First-principles data

rhombohedral Th₃PN₃ [R3m, No. 160], temperature: 600, bands: hse06, carriers: holes, doping: 19 by strained cells' stresses (r2SCAN) => longitudinal elastic modulus (AMSET input) 210 GPa
monoclinic Cu₂MgSiTeSe₃ [Cm, No. 8], P at the Si position, defect formation energy minimized over growth conditions by r2SCAN with HSE06 band edges => energy of defect formation with the Fermi level at the gap centre 1.92 eV